DFT results

Calculations on a neutral Cu vacancy in Cu3Mo2O9 in Pnma (site 4a at 0 0 0, Cu-rich) with DFT (r2SCAN) yield a formation energy of 3.0 eV.
Calculations on a neutral Zn vacancy in Zn2GeS4 in I-42m (Zn-rich) with DFT (r2SCAN) yield a formation energy of 4.5 eV.
Calculations on a neutral O vacancy in BaSiO3 in P212121 (site 4a at 0.18 0.28 0.54, O-rich) with DFT (r2SCAN) yield a formation energy of 5.7 eV.
With DFT (r2SCAN), we obtain for a neutral As vacancy (site 3 of 4) in Al3PAs2 in Pm, No. 6 (48-atom cell, from the pure elements) a formation energy of 4.5 eV.